r²SCAN+DMFT at 600 K with a fixed double counting, paramagnetic, with an assumed rate for phonons run on CsK2Fe8Te8 (Cm) finished: DMFT-calculated specific electrical resistance at 600 K = 1070 uOhm cm, paramagnetic DMFT Seebeck coefficient at 600 K = -12 uV/K